Simulation summary

compound & space group & case & theory & remark & result \\
\hline
KMnP & P4/nmm, no. 129 & - & r2SCAN+rVV10 shifted to the HSE06 gap & - & calculated blueshift of the absorption onset from the bandgap 0.03 eV; photon energy at which the direct absorption coefficient reaches 10 μm⁻¹ 2.57 eV; direct absorption coefficient at 589 nm 0.00 per μm; η$_{max}$ of an ideal 0.5 μm thick solar cell (direct transitions only) 19.1 % \\
Zn$_{2}$AlAsO$_{6}$ & C2/c, no. 15 & conduction electrons & r2SCAN+SOC & - & (S²σ/τ)_max at T = 300 K 2.3 ×10¹⁰ W/(m K² s); (S²σ/τ)_max at T = 600 K 6.3 ×10¹⁰ W/(m K² s); (S²σ/τ)_max at T = 900 K 11 ×10¹⁰ W/(m K² s) \\
BaV$_{3}$O$_{8}$ & P$\bar{1}$, no. 2 & at a temperature of 300 K & r2SCAN+U & - & percentage ratio of third-order to harmonic forces under classical thermal sampling 15; Γ$_{4ph}$ as a percentage of Γ$_{total}$ for heat-carrying phonons 6; percentage of lattice thermal conductivity from wave-like tunnelling 14 \\
Na$_{3}$RuH$_{7}$ & P4$_{2}$/mnm, no. 136 & p-type conduction & r2SCAN+SOC & The holes are so heavy that they may hop rather than move in bands, which the calculation assumes & thermopower at 900 K for a doping level of 1e+18 cm⁻³ 901 μV/K; thermopower at 900 K for a doping level of 1e+19 cm⁻³ 703 μV/K; thermopower at 900 K for a doping level of 1e+20 cm⁻³ 504 μV/K; thermopower at 900 K for a doping level of 1e+21 cm⁻³ 305 μV/K \\
Zr5Ga3S & P63/mcm & - & r2SCAN meta-GGA & - & number of 4d electrons per zirconium atom in filled states 3.0; occupied Zr 4d band center relative to the Fermi level -1.93 eV; number of 4s electrons per gallium atom in filled states 1.2; occupied Ga 4s band center relative to the Fermi level -6.35 eV; number of 4p electrons per gallium atom in filled states 2.4; occupied Ga 4p band center relative to the Fermi level -1.86 eV \\
MgHf$_{3}$N$_{4}$ & Pm$\bar{3}$m, no. 221 & - & G0W0@r2SCAN & - & τ$_{e}$ at 2 eV (G₀W₀) 9.3 fs; λ$_{IMFP}$ of electrons at an energy of 2 eV (G0W0) 7.2 nm; λ$_{IMFP}$ of electrons at an energy of 5 eV (G0W0) 1.5 nm; hot-hole lifetime at 2 eV (G0W0) 6.0 fs; hole λ$_{inel}$ (2 eV, G₀W₀) 5.0 nm \\
Bi2MgO4 & C2/m & Mg on Bi's site & r2SCAN with HSE06 band edges & - & FWHM at 300 K of the luminescence from electron capture by a centre of charge 0 0.71 eV \\
CaI$_{2}$·2H$_{2}$O & C2/m, no. 12 & - & r2SCAN+rVV10 & - & electric field gradient V$_{zz}$ at I 8.09 ×10²¹ V/m²; EFG asymmetry parameter η at the I site 0.69; absolute value of the nuclear quadrupole coupling constant of iodine 135 MHz; max. NQR freq. (I) 37.5 MHz \\
SrZn5 & P6/mmm & - & r2SCAN meta-GGA & - & PDOS(E$_{F}$) of strontium 4d orbitals per eV per atom of Sr 0.70; PDOS(E$_{F}$) of zinc 3d orbitals per eV per atom of Zn 0.007 \\
Gd2TeS2 & P-3m1 & - & r2SCAN+rVV10 & - & average self-force constant of Gd 120 N/m; average self-force constant of Te 68 N/m; average self-force constant of S 119 N/m \\
ScIrS$_{3}$ & P$\bar{1}$, no. 2 & - & r2SCAN+rVV10 & - & volume 19 Å³ per atom \\
CaCoF6 & R-3 & - & r2SCAN+U & - & spin splitting between the valence band edges 0.39 eV; E$_{CBM}$(opposite spin) − E$_{CBM}$ 0.57 eV \\